First-principles data

When Pt2PdAu3 (P-3m1, #164) is calculated with GGA-PBEsol, the cell volume V (Z = 2) is 190.2 Å³ and the volume per atom is 15.85 Å³.
We ran PBE+U on Gd5Pb3Sn (P63/mcm, #193) and found that its cell volume V (Z = 2) is 531.7 Å³.